Calculated properties

With r2SCAN, we obtain for Y2CuAl3 (P3m1) a ΔE_hull of 56 meV per atom, a cohesive energy of 4.29 eV per atom, a DOS at EF of 0.37 per eV per atom, a band value of the electronic specific heat coefficient of 5.22 mJ/(mol K²) and a mass density of 4.33 g/cm³.
Calculations on BaNi2SnSb (P4/nmm) with r2SCAN yield a ΔE_hull of 108 meV per atom, a cohesive energy of 3.92 eV per atom, a DOS at EF of 0.60 per eV per atom, a band value of the electronic specific heat coefficient of 7.05 mJ/(mol K²), a mass density of 7.52 g/cm³ and a formation energy E_f calculated with spin–orbit coupling (SOC) of -0.493 eV per atom.
Calculations on Sr2ZnSi3 (Fmmm) with r2SCAN yield a ΔE_hull of 0.0 meV per atom, a cohesive energy of 3.68 eV per atom, a DOS at EF of 0.39 per eV per atom, a band value of the electronic specific heat coefficient of 5.58 mJ/(mol K²) and a mass density of 3.89 g/cm³.
Calculations on Ca2Pd3Al9 (C2/c) with r2SCAN yield a ΔE_hull of 0.0 meV per atom, a cohesive energy of 4.14 eV per atom, a DOS at EF of 0.17 per eV per atom, a band value of the electronic specific heat coefficient of 5.5 mJ/(mol K²) and a mass density of 4.45 g/cm³.
Calculations on Zr3Rh2Pd (Cmmm) with r2SCAN yield a ΔE_hull of 86 meV per atom, a cohesive energy of 6.06 eV per atom, a DOS at EF of 0.96 per eV per atom, a band value of the electronic specific heat coefficient of 13.56 mJ/(mol K²) and a mass density of 9.03 g/cm³.
Calculations on Sr3Fe2RuO9 (P-3m1) with r2SCAN yield a ΔE_hull of 12 meV per atom, a cohesive energy of 5.34 eV per atom, a DOS at EF of 0.02 per eV per atom, a band value of the electronic specific heat coefficient of 0.8 mJ/(mol K²) and a mass density of 5.81 g/cm³.
Calculations on Pd3Te2 (R32) with r2SCAN yield a ΔE_hull of 0.0 meV per atom, a cohesive energy of 3.77 eV per atom, a DOS at EF of 0.34 per eV per atom, a band value of the electronic specific heat coefficient of 3.95 mJ/(mol K²), a mass density of 8.86 g/cm³ and a formation energy E_f calculated with spin–orbit coupling (SOC) of -0.386 eV per atom. Measurements on Pd3Te2 (Rh3Te2 type, Cmcm) find a density of 9.87 g/cm³ (X-ray density, X-ray diffraction).
With r2SCAN, we obtain for Ni4RhCu7 (P-1) a ΔE_hull of 60 meV per atom, a cohesive energy of 4.22 eV per atom, a DOS at EF of 0.69 per eV per atom, a band value of the electronic specific heat coefficient of 19.6 mJ/(mol K²) and a mass density of 9.54 g/cm³.
With r2SCAN, we obtain for SrIr2PdGa4 (R-3m) a ΔE_hull of 95 meV per atom, a cohesive energy of 4.49 eV per atom, a DOS at EF of 0.37 per eV per atom, a band value of the electronic specific heat coefficient of 6.96 mJ/(mol K²), a mass density of 9.84 g/cm³ and a formation energy E_f calculated with spin–orbit coupling (SOC) of -0.545 eV per atom.
With r2SCAN, we obtain for Ca4Ir (I41/amd) a ΔE_hull of 0.0 meV per atom, a cohesive energy of 3.37 eV per atom, a DOS at EF of 0.52 per eV per atom, a band value of the electronic specific heat coefficient of 6.10 mJ/(mol K²), a mass density of 3.49 g/cm³ and a formation energy E_f calculated with spin–orbit coupling (SOC) of -0.255 eV per atom.
With r2SCAN, we obtain for SrYNi10 (Pmmm) a ΔE_hull of 21 meV per atom, a cohesive energy of 4.51 eV per atom, a DOS at EF of 0.76 per eV per atom, a band value of the electronic specific heat coefficient of 21.6 mJ/(mol K²) and a mass density of 7.72 g/cm³.
Calculations on Sc6MoSb2 (P-62m) with r2SCAN yield a ΔE_hull of 0.0 meV per atom, a cohesive energy of 4.48 eV per atom, a DOS at EF of 0.40 per eV per atom, a band value of the electronic specific heat coefficient of 8.46 mJ/(mol K²), a mass density of 4.93 g/cm³ and a formation energy E_f calculated with spin–orbit coupling (SOC) of -0.604 eV per atom.